Computed values

MgCd3Te4 (magnesium cadmium telluride) (I-42m) / r2SCAN / conventional cell volume 557.9 Å³ / number of atoms in the cell 16
CsHf2V3O12 (cesium hafnium vanadium oxide) (P213) / r2SCAN / conventional cell volume (72 atoms) 1242 Å³
Zr-Mn-Ga compound ZrMn2Ga5 (I4/mmm) / r2SCAN / conventional cell volume (16 atoms) 247.5 Å³
La2RuRhGe2 (lanthanum ruthenium rhodium germanide) (P-4m2) / r2SCAN / conventional cell volume 132.3 Å³ / number of atoms in the cell 6
Ir-Pt compound Ir5Pt3 (I-4m2) / PBEsol / conventional cell volume 230.7 Å³ / number of atoms in the cell 16 / volume per atom 14.42 Å³
Ca-Zn-Ga compound CaZnGa3 (I4mm) / r2SCAN / conventional cell volume 191.0 Å³ / number of atoms in the cell 10
B2 WMo / SCAN / conventional cell volume 31.14 Å³ / number of formula units Z 1
Gd2CuO4 (gadolinium cuprate) (I4/mmm) / SevenNet-l3i5 (machine-learned potential) / conventional cell volume 182.9 Å³ / number of atoms in the cell 14
KYO2 (R-3m) / r2SCAN / conventional cell volume (hexagonal axes, Z = 3) 192.1 Å³
Ca4GeTe5 (I4/mmm) / PBEsol / conventional cell volume (20 atoms) 603.7 Å³ / volume per atom 30.18 Å³
Ir-Pt-Zn compound IrPtZn2 (P4/mmm) / r2SCAN / conventional cell volume (Z = 1) 55.08 Å³
V2RuNiSi2 (R3m) / PET-OMat-S (machine-learned potential) / conventional cell volume (hexagonal axes) 268.4 Å³ / number of formula units Z 3
L21 ScAg2In / PET-OMat-S (machine-learned potential) / conventional cell volume 314.0 Å³ / number of formula units Z 4 / volume per atom 19.62 Å³
Pb4HfZrTi2O12 (I4mm) / MACE-MPA-0+D3(BJ) (machine-learned potential) / conventional cell volume 545.9 Å³ / number of formula units Z 2 / volume per atom 13.65 Å³
FeB-type YNi / RPBE / conventional cell volume (Z = 4) 167.8 Å³
TaRuAs (tantalum ruthenium arsenide) (F-43m) / r2SCAN / conventional cell volume 209.6 Å³ / number of atoms in the cell 12
Ge5Sn3 (P3m1) / PET-OMAD-S (machine-learned potential) / conventional cell volume (8 atoms) 216.9 Å³ / volume per atom 27.11 Å³
L12 Fe3Ga / r2SCAN / conventional cell volume (4 atoms) 48.27 Å³ / volume per atom 12.07 Å³
ScTiIr2 (Cmmm) / r2SCAN / conventional cell volume (8 atoms) 125.5 Å³
AlAsO4 (aluminum arsenate) (C2) / r2SCAN / conventional cell volume 708.6 Å³ / number of formula units Z 8
Sr2CoIrO6 (P-1) / r2SCAN+U / conventional cell volume (10 atoms) 123.0 Å³
Nb-Ru compound Nb3Ru (Pm-3n) / r2SCAN / conventional cell volume 135.9 Å³ / number of atoms in the cell 8
KBaTeBr (R3m) / vdW-DF-cx / conventional cell volume (hexagonal axes, 24 atoms) 962.9 Å³
Mg-Zn compound Mg6Zn7 (R-3m) / r2SCAN / conventional cell volume (hexagonal axes) 670.0 Å³ / number of formula units Z 3
LiFeP (lithium iron phosphide) (P4/nmm) / PBE / conventional cell volume 80.25 Å³ / number of atoms in the cell 6
YZrInAl (P4mm) / LDA / conventional cell volume 85.98 Å³ / number of atoms in the cell 4
BN (P-6m2) / rev-vdW-DF2 / conventional cell volume (4 atoms) 35.60 Å³
Be28Al3C14N3 (Imm2) / r2SCAN / conventional cell volume 694.1 Å³ / number of formula units Z 2
Ag-Au-Bi compound Ag2AuBi (F-43m) / r2SCAN / conventional cell volume 331.8 Å³ / number of atoms in the cell 16
SrCu2O2 (strontium copper oxide) (I41/amd) / rigid-ion Morse (force field) (remark: doubtful: it relaxed to a cell whose proportions differ from the given one's by over 8%) / conventional cell volume (Z = 4) 273.4 Å³ / volume per atom 13.67 Å³
BaSrScTaO6 (F-43m) / PBEsol / conventional cell volume (Z = 4) 541.6 Å³ / volume per atom 13.54 Å³
L12 FePd3 / r2SCAN+rVV10 / conventional cell volume (4 atoms) 56.79 Å³